Sr3Ba3As2P4 (P-62m, hexagonal) by r2SCAN+rVV10 → Ba 5p orbital occupancy per atom 6.0, occupied Ba 5p band center relative to the valence band maximum -13.25 eV, As 4s orbital occupancy per atom 1.8, occupied As 4s band center relative to the valence band maximum -9.84 eV, As 4p orbital occupancy per atom 4.5, occupied As 4p band center relative to the valence band maximum -1.82 eV
Al2Y4S (C2/m, monoclinic) by DFT-r2SCAN → elastic constant C11 73.9 GPa, elastic constant C12 59.9 GPa, elastic constant C13 50.2 GPa, elastic constant C22 94.3 GPa, elastic constant C23 43.3 GPa, elastic constant C33 132 GPa
Ag1−xPtx (x = 0.746) (Fm-3m, cubic), disordered solid solution by DFT-r2SCAN → enthalpy of mixing 7.5 meV per atom, solid-solution interaction parameter W 0.040 eV per shared site, theoretical density 18.33 g/cm3, unit-cell volume increase over the Vegard value -0.7 %
ZrAl4C4 (P-3m1) by DFT-r2SCAN → total magnetic moment per atom 0.00 μB per atom